Q: What does HSE06 give for Ag₃TaSSe₃ [#160] (under biaxial strain of +1% in the (112̄0) plane)?
A: The electron band mass is 0.52 m_0.

Task: estimate the mTASK result for 2H-copper aluminum dioxide [#194] (+1.6% [112̄0] uniaxial strain).
Answer: electron band mass 0.72 m_0

Task: estimate the r2SCAN result for Li₂CrO₄·2H₂O [#19].
Answer: electron band mass 11.00 m_0

Task: estimate the r2SCAN+rVV10 result for the barium indium phosphide BaIn₂P₂ [#10].
Answer: electron band mass 0.28 m_0

Q: What does mBJ give for the cesium potassium silver carbide CsK₂Ag₃C₆ [#12]?
A: The electron band mass is 0.59 m_0.

Task: estimate the PBEsol result for the rubidium thallium arsenide Rb₂TlAs [#38] (remark: doubtful: the gap is so narrow that the bands may be inverted).
Answer: electron band mass 0.38 m_0

Task: estimate the r2SCAN+rVV10 result for the rubidium technetium bromide Rb₂TcBr₆ [#225].
Answer: electron band mass 1.80 m_0

Task: estimate the r2SCAN+rVV10 result for Na₄PbGe₂Te₆ [#5].
Answer: electron band mass 0.51 m_0

Task: estimate the r2SCAN+U+rVV10 result for the potassium cobalt bromide K₂CoBr₅ [#107].
Answer: electron band mass 0.92 m_0

Task: estimate the r2SCAN+rVV10 result for AlPoCl [#58].
Answer: electron band mass 0.29 m_0

Q: What does BLYP give for Mg₄ZnSSe₄ [#1] (-2% [001] uniaxial strain)?
A: The electron band mass is 0.20 m_0.

Q: What does r2SCAN give for KNaPrNbO₅ [#129]?
A: The electron band mass is 0.88 m_0.

Q: What does LDA give for the magnesium aluminum selenide MgAl₂Se₄ [#111]?
A: The electron band mass is 0.19 m_0.

Task: estimate the r2SCAN result for the barium copper gallium sulfide Ba₂CuGaS₄ [#11].
Answer: electron band mass 0.44 m_0

Task: estimate the r2SCAN result for Tb₃WO₆(BO₃) [#173].
Answer: electron band mass 2.70 m_0

Q: What does r2SCAN give for the potassium rhodium iridium oxide K₃Rh₂IrO₆ [#12]?
A: The electron band mass is 2.10 m_0.